Simulation summary

Within DFT-PBEsol, beta-K2SO4-type barium orthosilicate is found to have a volume of the unit cell (Z = 4) of 437.4 Å³.

Within DFT-r2SCAN, tetragonal Zr₉Au₄C₆ (space group I4/mmm) is found to have a cell volume (38 atoms) of 589.4 Å³ and a volume per atom of 15.51 Å³.

Within PET-OMat-S (machine-learned potential), trigonal Pt₂CuAl (space group P3m1) is found to have a cell volume V (4 atoms) of 58.06 Å³ and a volume per atom of 14.51 Å³.

Ga6PNAs4 (space group Pmm2) was studied in GFN1-xTB (tight binding), where its volume of the conventional unit cell (Z = 1) equals 258.6 Å³ and its volume per atom equals 21.55 Å³.

orthorhombic SrLi₂Pd (space group Cmcm) was studied in PET-OMat-S (machine-learned potential), where its unit-cell volume (Z = 4) equals 382.7 Å³.

orthorhombic ZrMoAl (space group Imma) was studied in DFT-r2SCAN, where its cell volume V equals 214.7 Å³ and its number of atoms in the cell equals 12.

Within DFT-PBEsol, wurtzite CdTe (space group P63mc) is found to have a volume of the unit cell (Z = 2) of 136.9 Å³.

Within rev-vdW-DF2, monoclinic magnesium metagermanate (MgGeO₃) (space group P2₁/m) is found to have a volume of the conventional unit cell of 122.5 Å³ and a number of formula units Z of 2.

Within DFT-PBEsol, monoclinic Mg₂Ru₂Ga₃ (space group C2/m) is found to have a unit cell volume (14 atoms) of 228.8 Å³.

Within DFT-r2SCAN, rhombohedral Al₃RhS₆ (space group R3̄) is found to have a conventional cell volume (hexagonal axes, Z = 3) of 525.6 Å³.

Within DFT-r2SCAN, antifluorite sodium telluride is found to have a conventional cell volume of 387.2 Å³ and a number of formula units Z of 4.

Within HSE06+D3, orthorhombic BSeF (space group Amm2) is found to have a cell volume of 125.2 Å³, a number of formula units Z of 2 and a volume per atom of 20.86 Å³.